{"compound": "CoGeNb4", "space_group": "No. 124", "method": "r²SCAN", "unit-cell volume [Å³]": 195.8, "number of formula units Z": 2, "volume per atom [Å³]": 16.32}
{"compound": "Au2CuSn4", "space_group": "No. 166", "method": "PBEsol", "unit-cell volume (hexagonal axes, 21 atoms) [Å³]": 468.3}
{"compound": "CoNi7Si4", "space_group": "P-3m1", "method": "PET-OMat-S (machine-learned potential)", "unit-cell volume (Z = 1) [Å³]": 130.7, "volume per atom [Å³]": 10.89}
{"compound": "HfN2Ti", "space_group": "No. 12", "method": "PBEsol", "unit-cell volume [Å³]": 167.2, "number of formula units Z": 4}
{"compound": "Al6AuSr", "space_group": "No. 123", "method": "PBEsol+SOC", "unit-cell volume (Z = 1) [Å³]": 160.9, "volume per atom [Å³]": 20.11}
{"compound": "ordered Sn0.25Ge0.125Si0.625", "space_group": "No. 156", "method": "PET-OMat-S (machine-learned potential)", "unit-cell volume [Å³]": 390.3, "number of atoms in the cell": 16}
{"compound": "ruthenium monosilicide", "space_group": "No. 62", "method": "HISS", "unit-cell volume (8 atoms) [Å³]": 104.4}
{"compound": "Ca5Sn3", "space_group": "No. 140", "method": "r²SCAN", "unit-cell volume [Å³]": 1024, "number of atoms in the cell": 32}
{"compound": "GeSb3Te6", "space_group": "No. 146", "method": "rev-vdW-DF2", "unit-cell volume (hexagonal axes, 30 atoms) [Å³]": 1019}
{"compound": "CsRb2In9", "space_group": "I-4m2", "method": "PBEsol", "unit-cell volume [Å³]": 826.1, "number of formula units Z": 2}
{"compound": "Hg2PmTe", "space_group": "No. 63", "method": "r²SCAN+rVV10", "unit-cell volume [Å³]": 432.3, "number of atoms in the cell": 16, "volume per atom [Å³]": 27.02}
{"compound": "MgSSeZn", "space_group": "No. 186", "method": "HSE06", "unit-cell volume (8 atoms) [Å³]": 183.3, "volume per atom [Å³]": 22.91}